Computed values

- monoclinic strontium metaniobate: r²SCAN electron Frohlich coupling 3.81, electron polaron binding 307 meV, mean longitudinal polar phonon 77 meV
- ordered MgSn0.5Ge0.5P2 in I-4, No. 82: r2SCAN+rVV10 volume 23.3 Å³/atom
- Sc3CuZn3Si2 in P-62m, No. 189: r²SCAN bulk modulus 107 GPa
- InAlAs2 in R3m, at 600 K: r2SCAN+rVV10 frequency below which heat is carried in 100 nm grains (50%) 71 cm-1, frequency below which heat is carried in 100 nm grains (90%) 143 cm-1
- C4H7InO5(0 1 0) in Cmcm, No. 63, terminated by 2 H (out of C2H2) over 2 C (out of C2H2), 4 H, H, 2 C, 4 O, O, 2 H (out of C2H2), 2 In, 2 C (out of C2H2) and 4 H, from the bulk band edges: r2SCAN+rVV10 surface electron affinity 0.94 eV
- Li10SiP2Se12 in P4_2mc, No. 105, +1% uniaxial strain along [100]: r²SCAN mean electron mass 0.49 m_e
- Al0.892Ga0.108P in F-43m, random alloy: r²SCAN mixing energy 1.1 meV/atom, interaction parameter 0.023 eV per shared site, density 2.53 g/cm³, volume above Vegard's law 0.0 %
- WC-type zirconium monotelluride(21-31): r²SCAN surface energy 0.95 J/m2
- CuMnSnS4 in Imma, No. 74: r²SCAN elastic constant (C11) 127 GPa, elastic constant (C12) 35.7 GPa, elastic constant (C13) 69.6 GPa, elastic constant (C22) 145 GPa, elastic constant (C23) 76.4 GPa, elastic constant (C33) 95.0 GPa
- BeMn3Te4 in P3m1, No. 156, on the lattice of BeCd3Te4: PBEsol+DMFT largest lasting moment of a d shell in the paramagnet 4.834 μB, largest instantaneous moment of a d shell 4.851 μB
- CaGa2As2(10-14) [R-3m] deposited on CsS(101) [Immm]: r2SCAN+rVV10 with HSE06 band edges valence offset (film less substrate) 3.01 eV, conduction offset (film less substrate) 0.705 eV
- CaLa2As2 in P4/mbm, No. 127: r2SCAN+rVV10 interband ε2 (3 eV) 12, interband ε2 (5 eV) 8.7
- NpCmPo6 in Amm2, No. 38: HSE computed band gap 0.00 eV
- ZnS0.125Se0.875/GaAs on GaAs(110): HSE06 with spin–orbit coupling (remark: this method failed a lab check: barrier for electrons) electron barrier from the first layer into the second -0.044 eV
- Mg4Pt2InSi in P-6m2, No. 187: r²SCAN states at Fermi level with spin-orbit coupling 0.16 per eV per atom
- MnRhIrPt in Pmmm: r²SCAN states at Fermi level with spin-orbit coupling 0.69 per eV per atom, cohesive energy with spin-orbit coupling 5.32 eV/atom